F8LuNaZn2 (I422, No. 97) | r2SCAN+SOC | r2SCAN band gap with spin-orbit coupling: 4.96 eV
Cl2CsF8Li (C2/m, No. 12) | r2SCAN+SOC | r2SCAN band gap with spin-orbit coupling: 3.72 eV
BaO6PuSr (P312, No. 149) | r2SCAN+SOC | r2SCAN band gap with spin-orbit coupling: 0.39 eV
C6H4O4N2·2H2O (P-1, No. 2) | r2SCAN+SOC | r2SCAN band gap with spin-orbit coupling: 2.71 eV
O7Sr2V2 (P-1, No. 2) | r2SCAN+SOC | r2SCAN band gap with spin-orbit coupling: 3.21 eV
KAgSrCl4 (P21/m) | r2SCAN+SOC | r2SCAN band gap with spin-orbit coupling: 3.80 eV
AtBrLi2 (P3m1, No. 156) | r2SCAN+SOC | r2SCAN band gap with spin-orbit coupling: 2.87 eV
Br6Li2Po (P-31m, No. 162) | r2SCAN+SOC | r2SCAN band gap with spin-orbit coupling: 1.82 eV